Computed values

EAM (force field) run on TaTiCo6 (P-6m2) finished: elastic stiffness coefficient c44 = 56.16 GPa, Poisson's ratio (Voigt–Reuss–Hill average) = 0.348, polycrystalline P-wave velocity = 5.259 km/s, shear sound speed (polycrystalline) = 2.538 km/s, Debye temperature (elastic) = 366.7 K
PET-MAD-S 1.6 (machine-learned potential) run on PtAg (P4/mmm) finished: elastic stiffness coefficient c44 = 48.31 GPa, Poisson's ratio (Voigt–Reuss–Hill average) = 0.387, polycrystalline P-wave velocity = 3.585 km/s, shear sound speed (polycrystalline) = 1.540 km/s, Debye temperature (elastic) = 204.8 K